Simulation summary

Within r2SCAN meta-GGA, a neutral Ag vacancy in BaAgSeF [P4/nmm] (Ag-rich) is found to have a formation energy of 0.87 eV.
Within HSE06 hybrid DFT, neutral In on the Pt site (next to 6 In and 2 Pt) in Pt3In4 intermetallic [R-3m] (28-atom supercell, In-rich conditions) (remark: doubtful: it includes the strain energy of another functional's geometry) is found to have a formation energy of -0.46 eV.
Within r2SCAN meta-GGA, a neutral Ge vacancy (site 2 of 3) in MgFe6Ge6 [P6/mmm] (39-atom cell, from the pure elements) is found to have a formation energy of 1.47 eV.
A neutral Zn vacancy (8-fold site) in MgY3Zn4 intermetallic [R-3m] (32-atom supercell, elemental reference states) was studied in HSE06 hybrid DFT (remark: doubtful: it includes the strain energy of another functional's geometry), where its formation energy equals 1.25 eV.
Neutral Ti on the Sb site (next to 10 Ti) in Ti10PdSb5 (titanium palladium antimonide) [C2] (32-atom supercell, elemental reference states) was studied in DFT-LDA (remark: doubtful: it includes the strain energy of another functional's geometry), where its formation energy equals 2.14 eV.
Within DFT (PBEsol), a neutral Fe vacancy in Fe4Ni5Al10 intermetallic [I4/m] (Fe-rich conditions) is found to have a formation energy of 0.33 eV.
A neutral Co vacancy in TaCo2B (tantalum cobalt boride) [P21/c] (lattice site 4e, (x, y, z) = (0.28, 0.56, 0.85), at the Co-rich chemical potential) was studied in r2SCAN meta-GGA, where its formation energy equals 2.07 eV.
Within r2SCAN+rVV10, neutral Na on the Mn site in Na2MnSnSe4 (sodium manganese tin selenide) [P-4] (32-atom supercell, elemental reference states) (remark: doubtful: it includes the strain energy of another functional's geometry) is found to have a formation energy of 0.49 eV.
Within optB88-vdW, a neutral S vacancy (next to 2 Pd and 1 S) in PtPdS4 [P21/c] (24-atom cell, from the pure elements) (remark: doubtful: it includes the strain energy of another functional's geometry) is found to have a formation energy of 2.02 eV.
A neutral As vacancy (site 2 of 2) in As5 Ge1 Sc8 [I-4] (28-atom supercell, elemental reference states) was studied in r2SCAN meta-GGA, where its formation energy equals 4.07 eV.
Within DFT (PBEsol), a neutral Mo vacancy (site 2 of 5) in WMo14Al intermetallic [P4/mmm] (32-atom supercell, elemental reference states) is found to have a formation energy of 3.48 eV.
Within LAK, a neutral Mg vacancy (next to 9 Mg and 3 Y) in Mg5Y intermetallic [R32] (24-atom supercell, Mg-rich conditions) (remark: doubtful: it includes the strain energy of another functional's geometry) is found to have a formation energy of 1.13 eV.
Within r2SCAN+D3(BJ)-ATM, a neutral S vacancy (site 2 of 3) in a sheet of P1 S3 Zn1 (30-atom supercell, elemental reference states) is found to have a formation energy of 1.61 eV.
Within HSE06 hybrid DFT, a neutral Ge vacancy in SrCa2In2Ge (strontium calcium indium germanide) [Cmcm] (36-atom supercell, elemental reference states) (remark: doubtful: it includes the strain energy of another functional's geometry) is found to have a formation energy of 1.85 eV.
Within DFT (PBEsol), the neutral Sb self-interstitial in Au5 Sb1 Si1 [P4/mmm] (28-atom supercell, elemental reference states) (remark: doubtful) is found to have a formation energy of 2.17 eV.
Within DFT-LDA, a neutral Pt vacancy (site 3 of 4) in Ca2Pt7CuP3 (calcium platinum copper phosphide) [I-4m2] (26-atom supercell, elemental reference states) (remark: doubtful: it includes the strain energy of another functional's geometry) is found to have a formation energy of 1.85 eV.
A neutral Y vacancy in YCo3Cu2 intermetallic [P6/mmm] (36-atom supercell, elemental reference states) was studied in r2SCAN meta-GGA, where its formation energy equals 3.93 eV.
Within r2SCAN meta-GGA, a neutral In vacancy in InS [Pnnm] (In-rich) is found to have a formation energy of 3.92 eV.
A neutral Zn vacancy (site 5 of 5) in Cd1 S4 Te2 Zn5 [P3m1] (36-atom supercell, elemental reference states) was studied in DFT-LDA (remark: doubtful: it includes the strain energy of another functional's geometry), where its formation energy equals 3.46 eV.
A neutral Cr vacancy in Cr2RhN (chromium rhodium nitride) [P-6m2] (36-atom supercell, elemental reference states) was studied in DFT-LDA (remark: doubtful: it includes the strain energy of another functional's geometry), where its formation energy equals 2.86 eV.
A neutral F vacancy in CuAu2F8 [P21/c] (site 4e at 0.08 0.73 0.25, F-rich) was studied in r2SCAN meta-GGA, where its formation energy equals 2.55 eV.
A neutral B vacancy in Sr3Si2B6O16 [P-1] (site 2i at 0.47 0.31 0.96, B-rich) was studied in r2SCAN meta-GGA, where its formation energy equals 9.11 eV.
Within r2SCAN+rVV10, a neutral Ba vacancy in Ba2Pt intermetallic [R-3m] (Ba-rich conditions) is found to have a formation energy of 2.56 eV.
Within MACE-MPA-0 (machine-learned potential), a neutral Pd-on-Sn antisite in Pd2AgSn [P4/mmm] (32-atom cell, from the pure elements) is found to have a formation energy of 0.61 eV.
Within r2SCAN meta-GGA, a neutral Al vacancy in LaPtAl3 [I4mm] (Al-rich) is found to have a formation energy of 2.22 eV.
A neutral Ta vacancy in Pt1 S2 Se2 Ta1 [P3m1] (24-atom supercell, elemental reference states) was studied in HSE06 hybrid DFT (remark: doubtful: it includes the strain energy of another functional's geometry), where its formation energy equals 3.66 eV.
A neutral Fe vacancy in quadruple perovskite YFe4Cu3O12 [Im-3] (40-atom supercell, elemental reference states) was studied in r2SCAN+rVV10, where its formation energy equals 4.91 eV.
A neutral Ti vacancy (site 3 of 3) in Ti4Ni2P3 [Amm2] (36-atom cell, from the pure elements) was studied in HSE06 hybrid DFT (remark: doubtful: it includes the strain energy of another functional's geometry), where its formation energy equals 3.00 eV.
A neutral Ru vacancy (site 2 of 3) in Sc4Ru3Pd intermetallic [P4/mmm] (32-atom supercell, elemental reference states) was studied in HSE06 hybrid DFT (remark: doubtful: it includes the strain energy of another functional's geometry), where its formation energy equals 1.21 eV.
A neutral Ca vacancy in Ca2LaFeO6 [R-3] (40-atom cell, from the pure elements) was studied in DFT (PBEsol) (remark: not the ground state), where its formation energy equals 8.01 eV.
Within HSE06 hybrid DFT, a neutral Cr vacancy in Na2CrO4 (sodium chromate) [I-42m] (28-atom supercell, elemental reference states) (remark: doubtful: it includes the strain energy of another functional's geometry) is found to have a formation energy of 14.21 eV.
Within r2SCAN meta-GGA, a neutral Ba vacancy in Ba3Mg4Ag4 intermetallic [Immm] (Ba-rich conditions) is found to have a formation energy of 1.65 eV.